First-principles data

LiBe4H5(BH4)4 [I4, tetragonal] | r²SCAN | magnetic moment per formula unit: 0.00 μB
CrZr3S6 [R-3, rhombohedral] | r²SCAN | magnetic moment: 0.00 μB per formula unit
SnAsS [P-1, triclinic] | r²SCAN+rVV10 | magnetic moment per formula unit: 0.00 μB
Li2TiMoO6 [R3] | r²SCAN+U | total magnetic moment: 0.00 μB/formula unit